First-principles data

C$_{12}$H$_{10}$Cl$_{2}$HgN$_{2}$O$_{4}$ [P$\bar{1}$] was studied in SevenNet-0+D3(BJ) (machine-learned potential) (remark: doubtful: it relaxed to a cell whose proportions differ from the given one's by over 8%), where its unit cell volume equals 359.7 Å³ and its number of atoms in the cell equals 31.

CdMg3S2Te2 [Pm] was studied in DFT (PBEsol), where its cell volume equals 223.9 Å³ and its number of formula units Z equals 1.